r²SCAN+D3(BJ) gives orthorhombic InGaS3 in Cmc2_1 (-1.2% biaxial strain parallel to (010)) a volume of 21.9 Å3/atom.

vdW-DF2 gives cubic Ba2IrO6 in Fm-3m (+1.5% biaxial strain parallel to (110)) an electronic DOS in a window of about ±0.2 eV centered on the Fermi energy of 0.646 states/eV per atom.

Boltzmann equation in the hybrid HSE06 gives rhombohedral LiSr4CeCd4P7 in R3m (temperature: 300) a κl,avg (HSE06, T = 300 K) of 2.95 W/(m·K), a smallest principal value of the HSE06 BTE lattice thermal conductivity tensor at 300 K of 1.90 W/(m·K), a highest-to-lowest directional ratio of lattice thermal conductivity κl at 300 K obtained by solving the BTE with HSE06 of 1.83, a mode-averaged relative phonon linewidth ⟨Γ/ω⟩ (HSE06 + BTE, 300 K) of 1.91 % and an off-diagonal fraction κOD/κL at 300 K from phonon Boltzmann transport at the HSE06 level of 5.52 %.

r²SCAN0 predicts that pyrochlore KOs2O6 has a spin contribution to the Os magnetic moment of 1.07 μ_B.

r²SCAN+rVV10 predicts that Rb2O(111) [Fm-3m] on a Ge(111) [Fd-3m] substrate has a work of separation of 0.506 J/m2, a shortest film–substrate distance of 3.49 Å and a potential step due to the interface dipole of -3.37 eV.

r²SCAN+rVV10 predicts that K3NaNp2S6 in C2/m has an a-axis hole effective mass of 5.7 m₀.

r2SCAN predicts that Sr2AgHfS5 in Cmc21 has a shear modulus μ of 24.0 GPa, a Young's modulus E of 62.2 GPa, a Poisson's ratio (μ) of 0.30, a density of 4.96 g/cm3, a bulk modulus (K) of 49.8 GPa and a universal anisotropy of 0.45.

r²SCAN+rVV10 predicts that C12H24N10O8Zn in P-1 has an energy separation ΔE to the next valence band of 0.46 eV.

HSE06 gives cubic HfOSe in P2_13 a calculated min. direct gap of 4.16 eV and a calculated band gap with SOC of 3.19 eV.

r2SCAN gives cubic ReBe22 in Fd-3m a mean Bader charge on rhenium atoms of -10.47 e.

RPBE gives KMg2Cd2As3 in R-3m (remark: +1.21 eV on another face) a DFT (RPBE) adsorption energy for N* of 2.49 eV.

r²SCAN+D3(BJ) predicts that monoclinic C3H9ClSi in P2_1/m has a formation enthalpy of -0.39 eV atom⁻¹.

r²SCAN+D3(BJ) gives a sheet of monoclinic Nb2Mo3Se10 in Cm (thickness 1 layer) a cleavage energy Ecl of 0.48 J/m2.

r2SCAN predicts that trigonal SrIrTeO6 in P-31c has a number of electrons in occupied 2p states per O atom of 5.0 and a centroid of the occupied O 2p PDOS (E_VBM = 0) of -4.13 eV.

r²SCAN+rVV10 gives rhombohedral Sr2Pr3As4Br in R-3m a bulk modulus of 53 GPa.

r²SCAN+U predicts that rhombohedral SrCo2(AsO4)2 in R-3 has a magnetic moment on the cobalt atom of 2.61 μ_B.